Simulation summary

rhombohedral Sn3(PO4)F3 (R3)
functional: DFT-PBE
conventional cell volume (hexagonal axes, Z = 3): 633.6 Å³
volume per atom: 19.20 Å³

triclinic CuZn8Ta15N32 (P1)
functional: DFT-r2SCAN
conventional cell volume (56 atoms): 662.5 Å³
volume per atom: 11.83 Å³

orthorhombic Ag5Si (Amm2)
functional: MS-B86bl
conventional cell volume (12 atoms): 199.3 Å³

orthorhombic KFeAlH6 (Imma)
functional: DFT-r2SCAN
conventional cell volume (36 atoms): 312.1 Å³